Calculated properties

| compound | space group | functional | result |
|---|---|---|---|
| monoclinic AuO | #12 | r²SCAN+rVV10 | cell volume 119.3 Å³; number of atoms in the cell 8 |
| monoclinic S$_{5}$Sc$_{5}$Si | #12 | PBEsol | conventional cell volume 418.8 Å³; number of atoms in the cell 22 |
| monoclinic TbNbO$_{4}$ (terbium orthoniobate) | #12 | r2SCAN | unit cell volume 370.3 Å³; number of formula units Z 4; volume per atom 15.43 Å³ |
| tetragonal CoNi$_{5}$ | #123 | r2SCAN | unit cell volume 63.30 Å³; number of atoms in the cell 6 |
| AgNi2Cu2 | Fmm2 | MACE-MPA-0 (machine-learned potential) | conventional cell volume (20 atoms) 256.0 Å³; volume per atom 12.80 Å³ |
| rhombohedral Pb$_{8}$S$_{6}$SeTe | #166 | WC | unit cell volume (hexagonal axes, 48 atoms) 1315 Å³ |
| orthorhombic CuNiPdSn | #47 | N12 | cell volume 56.50 Å³; number of atoms in the cell 4 |
| tetragonal La$_{2}$Pt$_{3}$Si$_{4}$Tc | #115 | r2SCAN | unit cell volume (10 atoms) 181.5 Å³ |